Compound, Space group, Method, "Resistivity × MFP, worst axis [×10⁻¹⁶ Ω m²]"
tetragonal U2Ir2Sn, P4/mbm, DFT (r2SCAN), 27.3